LaCr₂Si₂C (#123) (-1% strain applied along the [001] axis) was studied in SevenNet-0 (machine-learned potential), where its lowest optical phonon frequency at Γ (imaginary shown as negative) equals 98.78 cm^-1.

Ba₂Sn₃O₈ (#12) ((001) plane strained biaxially by +0.75%) was studied in HISS, where its lowest optical phonon frequency at Γ (imaginary shown as negative) equals 100.2 cm^-1.

YHfPt₄Ga₂ (#187) was studied in PET-OMat-S (machine-learned potential), where its lowest optical phonon frequency at Γ (imaginary shown as negative) equals 56.56 cm^-1.

Within HSE03, MgScTiCSn (Pmmm) is found to have a lowest optical phonon frequency at Γ (imaginary shown as negative) of 126.2 cm^-1.

Within GGA-PBEsol, HfZr₂ (#191) ((0001) plane strained biaxially by -1%) is found to have a lowest optical phonon frequency at Γ (imaginary shown as negative) of 84.11 cm^-1.

BaAg₂GeSSe₃ (#1) (uniaxial [100] strain of +2%, laterally clamped) was studied in HSE, where its lowest optical phonon frequency at Γ (imaginary shown as negative) equals 31.95 cm^-1.

ZrNbRe₂ (#123) was studied in HSE, where its lowest optical phonon frequency at Γ (imaginary shown as negative) equals 127.8 cm^-1.

Sc₃As₂S (#164) was studied in r²SCAN, where its lowest optical phonon frequency at Γ (imaginary shown as negative) equals 118.9 cm^-1.

Within GGA-PBEsol, V₇Pt (#139) is found to have a lowest optical phonon frequency at Γ (imaginary shown as negative) of 143.0 cm^-1.

lithium nitrate (LiNO₃) (#155) was studied in SevenNet-0 (machine-learned potential), where its lowest optical phonon frequency at Γ (imaginary shown as negative) equals 145.6 cm^-1.

Cs₂LiAuF₆ (#139) (shear strain of +6.75% between the [110] and [001] directions) was studied in r2SCAN+D3(BJ), where its lowest optical phonon frequency at Γ (imaginary shown as negative) equals 59.59 cm^-1, its mean high-frequency relative permittivity equals 2.619 and its isotropically averaged refractive index n(λ → ∞) equals 1.618.

Within r²SCAN, BaSrHgP₂ (#36) is found to have a lowest optical phonon frequency at Γ (imaginary shown as negative) of 47.25 cm^-1.

Mg₂Sn₂Se₃Te (#8) ((100) plane strained biaxially by -1%) was studied in GGA-PBEsol, where its lowest optical phonon frequency at Γ (imaginary shown as negative) equals 64.68 cm^-1.

LaCdIn₅ (#123) was studied in optB88-vdW, where its lowest optical phonon frequency at Γ (imaginary shown as negative) equals 25.10 cm^-1.

Ge₂As₂Te₅ (#164) ((101̄0) plane strained biaxially by -1.6%) was studied in r2SCAN+rVV10, where its lowest optical phonon frequency at Γ (imaginary shown as negative) equals -82.57 cm^-1.

Within r²SCAN, RuAsTe (#14) is found to have a lowest optical phonon frequency at Γ (imaginary shown as negative) of 95.61 cm^-1.

Pb₅SnS₅Se (#6) was studied in PET-MAD-S 1.6 (machine-learned potential), where its lowest optical phonon frequency at Γ (imaginary shown as negative) equals 28.03 cm^-1.

Within r²SCAN, Ir₄Bi₄Se₃S (#146) is found to have a lowest optical phonon frequency at Γ (imaginary shown as negative) of 82.76 cm^-1.

Within DFT-LDA, GaAl2P2Sb (Imm2) is found to have a lowest optical phonon frequency at Γ (imaginary shown as negative) of 69.38 cm^-1.

Within rev-vdW-DF2, ScIrSn (#216) is found to have a lowest optical phonon frequency at Γ (imaginary shown as negative) of 132.2 cm^-1.

P3Cl (Cmc21) was studied in vdW-DF3-opt2, where its lowest optical phonon frequency at Γ (imaginary shown as negative) equals -127.2 cm^-1.

RhPt₂Zn (#119) was studied in GGA-PBEsol, where its lowest optical phonon frequency at Γ (imaginary shown as negative) equals 82.68 cm^-1, its 300 K lattice-scattering resistivity in the basal plane equals 44.93 uOhm cm, its c-axis electron-phonon resistivity at 300 K equals 78.85 uOhm cm, its EPC constant λ equals 0.841 and its conduction-electron mean free path at 300 K equals 2.545 nm.

CaRhF₆ (#148) was studied in GGA-PBEsol, where its lowest optical phonon frequency at Γ (imaginary shown as negative) equals 82.02 cm^-1.

Pt3Cu (I4/mmm) (on the lattice of Co3Cu) was studied in EAM (force field), where its lowest optical phonon frequency at Γ (imaginary shown as negative) equals 125.1 cm^-1.